| Formula | Space group | System | Theory | Remark | Result |
|---|---|---|---|---|---|
| Al3MnNi2 | - | film with its surfaces parallel to the (110) planes, thickness: approx. 8 Å | TM | - | net spin moment 0.5 μB per atom |
| Mn2NZn | R3m | - | r²SCAN | - | mean Bader charge on manganese atoms 0.91 e; mean Bader charge on zinc atoms -0.25 e; mean Bader charge on nitrogen atoms -1.58 e |
| K(O2)4 | P1 | - | r2SCAN+rVV10 | - | main component Vzz of the EFG tensor at K 1.64 ×10²¹ V/m²; K quadrupolar asymmetry parameter ηQ 0.75; K quadrupolar coupling magnitude 2.39 MHz; frequency of the uppermost K NQR line 1.30 MHz |
| Ba3LaB24 | P4/mmm | (100) surface, ending in 4 B over 16 B | r²SCAN | - | electron work function 3.6 eV |
| Cs2SrMnBr6 | P-3m1 | - | r2SCAN+U+rVV10 | - | Sr quadrupolar coupling magnitude 30.5 MHz; frequency of the uppermost Sr NQR line 5.09 MHz; main component Vzz of the EFG tensor at Mn 0.00 ×10²¹ V/m²; main component Vzz of the EFG tensor at Br 9.16 ×10²¹ V/m²; Br quadrupolar asymmetry parameter ηQ 0.52; Br quadrupolar coupling magnitude 68.4 MHz |
| AlMn3Ti2 | P63/mmc | double counting: fixed, bands: r2scan, kelvin: 600 | r2SCAN+DMFT at 600 K with a fixed double counting | - | smaller of the magnetic-ion shares of the valence and conduction band edge states in DMFT, taken as 0 when no gap exists or a wide band sets it 0.00 % |
| Sn3O4 (tritin tetroxide) | P42/mbc | V_O, 8g site at (0.33, 0.83, 0.25) | DD-RSH-CAM | further charges may be stable | double donor level (2+/+) above Ev 0.91 eV; double donor level (2+/+) below Ec 1.99 eV; donor level (+/0) above Ev 1.05 eV; donor level (+/0) below Ec 1.86 eV; acceptor level (0/-) above Ev 2.35 eV; acceptor level (0/-) below Ec 0.56 eV |
| NbO4Si | I41/amd | - | r²SCAN | - | calculated energy band gap 0.9 eV |
| C6N6O3 | P63/m | - | r²SCAN | - | mean high-frequency relative permittivity 3.040; static refractive index n(0) averaged over directions 1.744; optical anisotropy Δn (ne − no) -0.528 |
| AgO8Ta3 | P21/c | - | r²SCAN | - | ΔEf -2.7 eV per atom |
| Bi2Li3PuSe6 | C2/m | - | r²SCAN | - | energy above the ground-state hull 0.0 meV/atom; cohesive energy Ec 3.44 eV per atom; density ρ 6.55 g/cm³; DFT+SOC formation energy -1.072 eV per atom |
| As2Li3Na3 | Cmce | temperature: 300 | Boltzmann equation in PET-MAD, on a structure that the potential relaxed and DFT didn't | - | MLIP-BTE ⟨κ_lat⟩ at 300 K 0.86 W m-1 K-1; κL along the highest-κL direction (BTE, MLIP, 300 K) 0.94 W m-1 K-1; min. principal κL (300 K, BTE, MLIP) 0.77 W m-1 K-1; κL anisotropy (max/min) at 300 K from the phonon BTE with an ML potential 1.22; average lattice thermal conductivity without isotope scattering at 300 K from the Boltzmann transport equation with a machine-learned interatomic potential 0.87 W m-1 K-1; mean ratio of phonon linewidth to phonon frequency at 300 K from the Boltzmann equation with MLIP force constants 6.50 % |
| CrFeRu2 | P4/mmm | - | r²SCAN | - | volume-specific absorption cross-section σ_abs/V of a small sphere in H₂O (400–700 nm) 7.8 μm²/μm³; volume-specific absorption cross-section σ_abs/V of a small sphere in H₂O (700–1350 nm) 3.3 μm²/μm³ |
| Ca(OH)Br (calcium hydroxide bromide) | C2/m | - | r2SCAN+rVV10 | - | m*_DOS (electrons) 0.37 m₀; effective density of states for electrons at T = 300 K 5.6e+18 cm⁻³; energy separation to the next conduction band 1.54 eV; hole effective mass 1.5 m₀; density-of-states mass md* for holes 3.1 m₀; Nv at 300 K 1.3e+20 cm⁻³ |
| Au2Zn | I4/mmm | - | r²SCAN | - | single-crystal elastic constant C11 154 GPa; single-crystal elastic constant C12 133 GPa; single-crystal elastic constant C13 139 GPa; single-crystal elastic constant C33 140 GPa; single-crystal elastic constant C44 43.3 GPa; single-crystal elastic constant C66 32.7 GPa |
| scheelite-type YAsO4 | I41/a | - | r²SCAN | - | highest principal lattice thermal conductivity (LTC) at 300 K from an r2SCAN phonon BTE calculation 12.92 W m-1 K-1; r2SCAN lattice thermal conductivity to linear CTE ratio κL/α at 300 K 1.70 MW/m |